Calculated properties

La5Cu4AuAl15 (No. 107) was studied in r2SCAN meta-GGA, where its absorption of a small sphere in water (400 to 700 nm) equals 13 μm²/μm³ and its absorption of a small sphere in water (700 to 1350 nm) equals 4.5 μm²/μm³.

Within r2SCAN meta-GGA, Ni21B6Sb2 (Fm-3m) is found to have an absorption of a small sphere in water (400 to 700 nm) of 17 μm²/μm³ and an absorption of a small sphere in water (700 to 1350 nm) of 5.6 μm²/μm³.

PrPtAl (No. 62) was studied in r2SCAN meta-GGA, where its absorption of a small sphere in water (400 to 700 nm) equals 21 μm²/μm³ and its absorption of a small sphere in water (700 to 1350 nm) equals 4.8 μm²/μm³.

Ti2MnFe (No. 123) was studied in r2SCAN meta-GGA, where its absorption of a small sphere in water (400 to 700 nm) equals 12 μm²/μm³ and its absorption of a small sphere in water (700 to 1350 nm) equals 6.7 μm²/μm³.

YPt4ZnAl2 (No. 166) was studied in r2SCAN meta-GGA, where its absorption of a small sphere in water (400 to 700 nm) equals 21 μm²/μm³ and its absorption of a small sphere in water (700 to 1350 nm) equals 3.8 μm²/μm³.

LiSbPo2 (C2/c) was studied in r2SCAN+rVV10, where its absorption of a small sphere in water (400 to 700 nm) equals 16 μm²/μm³ and its absorption of a small sphere in water (700 to 1350 nm) equals 3.3 μm²/μm³.

Mg2Pt9Zn (P4/mmm) was studied in r2SCAN meta-GGA, where its absorption of a small sphere in water (400 to 700 nm) equals 14 μm²/μm³ and its absorption of a small sphere in water (700 to 1350 nm) equals 3.8 μm²/μm³.

Within r2SCAN meta-GGA, MgNiPd2 (No. 123) is found to have an absorption of a small sphere in water (400 to 700 nm) of 19 μm²/μm³ and an absorption of a small sphere in water (700 to 1350 nm) of 3.6 μm²/μm³.